Computed values

Sc2ZrAlC (space group P4/mmm) / GGA-PBEsol / volume of the conventional unit cell (Z = 1) 89.06 Å³
Al2Te2S (space group P2_1/c) / r2SCAN+rVV10 / volume of the conventional unit cell 615.8 Å³ / number of formula units Z 4 / volume per atom 30.79 Å³
YRuRh2B (space group P4/mmm) / r2SCAN meta-GGA / volume of the conventional unit cell (Z = 1) 72.75 Å³ / volume per atom 14.55 Å³
La2LuNbO7 (space group Ama2) / MACE-MPA-0 (machine-learned potential) / volume of the conventional unit cell (Z = 4) 639.6 Å³
ZrFe4Au (space group F-43m) / HSE06 hybrid DFT / volume of the conventional unit cell (Z = 4) 354.2 Å³
Co9ZnGa2 (space group P4/mmm) / CHGNet 0.3.0 (machine-learned potential) / volume of the conventional unit cell 137.1 Å³ / number of formula units Z 1
Ca3Ti2O7 (space group Pbcn) / r2SCAN meta-GGA / volume of the conventional unit cell 573.1 Å³ / number of atoms in the cell 48
tungsten trisulfide (space group P4/ncc) / GGA-PBE / volume of the conventional unit cell 444.6 Å³ / number of formula units Z 4
Ta2NiO4Se2 (space group Cmmm) / r2SCAN+rVV10 / volume of the conventional unit cell (Z = 2) 277.4 Å³
TmMn4B4 (space group P4_2/n) / GGA-PBE / volume of the conventional unit cell 191.5 Å³ / number of formula units Z 2
Ag2NaLiZn2Se4 (space group C222) / GGA-PBEsol / volume of the conventional unit cell 576.1 Å³ / number of formula units Z 2
CuIr (space group P4/mmm) / GGA-PBEsol / volume of the conventional unit cell 25.82 Å³ / number of formula units Z 1
C10H10O4 (space group P-1) / r2SCAN+rVV10 / volume of the conventional unit cell (Z = 2) 407.5 Å³
Ti2Ni2InBi (space group I-42d) / HISS / volume of the conventional unit cell 416.2 Å³ / number of atoms in the cell 24
δ-yttrium dihydride (space group Fm-3m) / r2SCAN meta-GGA / volume of the conventional unit cell 140.8 Å³ / number of atoms in the cell 12
Li5Cd2GaGe2O10 (space group P2_1) / r2SCAN meta-GGA / volume of the conventional unit cell (Z = 2) 457.2 Å³ / volume per atom 11.43 Å³
K6AsBi (space group P-6m2) / HSE06 hybrid DFT / volume of the conventional unit cell 332.6 Å³ / number of formula units Z 1
BaZrAs2 (space group P6_3/mmc) / TM / volume of the conventional unit cell (Z = 2) 208.6 Å³
YSc2N3 (space group P2_1/m) / r2SCAN meta-GGA / volume of the conventional unit cell (Z = 2) 149.8 Å³ / volume per atom 12.48 Å³
Pd4Ag (space group C2/m) / HSE06 hybrid DFT / volume of the conventional unit cell (Z = 2) 154.3 Å³ / volume per atom 15.43 Å³
Pd4Se5S3 (space group R3) / GGA-PBEsol / volume of the conventional unit cell (hexagonal axes) 663.1 Å³ / number of formula units Z 3 / volume per atom 18.42 Å³
Hf5ZrB3N2 (space group P1) / PET-OMat-S (machine-learned potential) / volume of the conventional unit cell 157.8 Å³ / number of formula units Z 1
TiCu4ZnAl2 (space group P4/mmm) / r2SCAN meta-GGA / volume of the conventional unit cell 105.2 Å³ / number of formula units Z 1 / volume per atom 13.15 Å³
Hf2SiN4 (space group P-3m1) / r2SCAN meta-GGA / volume of the conventional unit cell (14 atoms) 169.7 Å³ / volume per atom 12.12 Å³